DFT results

Ba1 La1 N1 O1 [Pca2₁, no. 29] | SevenNet-0 (machine-learned potential) (remark: doubtful: it relaxed to a cell whose proportions differ from the given one's by over 8%) | unit cell volume (Z = 4): 378.1 Å³
F1 Ir1 O3 [Immm, no. 71] | r²SCAN+rVV10 | unit cell volume (Z = 4): 245.8 Å³
Cd1 S2 Zn1 [P3m1, no. 156] | PBE | unit cell volume: 91.89 Å³ | number of atoms in the cell: 4
Sc2Te3 [Fddd] | HSE06 | unit cell volume (Z = 16): 2412 Å³
Bi1 Cs1 S1 Se1 [Cm, no. 8] | PET-OMAD-S (machine-learned potential) | unit cell volume: 753.2 Å³ | number of atoms in the cell: 24 | volume per atom: 31.38 Å³
Hf1 In2 Nb3 [P1, no. 1] | MACE-MPA-0 (machine-learned potential) | unit cell volume: 239.2 Å³ | number of atoms in the cell: 12 | volume per atom: 19.94 Å³
Ni2AgAl3 [P4/mmm] | PBEsol | unit cell volume (6 atoms): 78.63 Å³
Co2 Ni1 Pd1 [P6̄m2, no. 187] | PBEsol | unit cell volume: 93.09 Å³ | number of formula units Z: 2 | volume per atom: 11.64 Å³
Mn₃Si (trimanganese silicide) [Fm3̄m, no. 225] | r2SCAN | unit cell volume (Z = 4): 180.2 Å³
MoO₃ (molybdenum(VI) oxide) [Ama2, no. 40] | r2SCAN | unit cell volume (16 atoms): 253.6 Å³ | volume per atom: 15.85 Å³
SrB₄O₇ (strontium tetraborate) [C2, no. 5] | r2SCAN | unit cell volume: 202.8 Å³ | number of formula units Z: 2 | volume per atom: 8.450 Å³
WCu5 [P-62m] | PBEsol | unit cell volume: 72.68 Å³ | number of atoms in the cell: 6
Mo1 Ta2 Ti1 [Immm, no. 71] | r2SCAN | unit cell volume: 136.9 Å³ | number of atoms in the cell: 8
Cd4 Se1 Te3 [P4̄3m, no. 215] | PBE | unit cell volume: 277.5 Å³ | number of atoms in the cell: 8
zinc-blende gallium(III) phosphide [F4̄3m, no. 216] | GFN1-xTB (tight binding) | unit cell volume (Z = 4): 180.2 Å³
Th4Pd15Zn [P4/mmm] | BEEF-vdW | unit cell volume (20 atoms): 369.8 Å³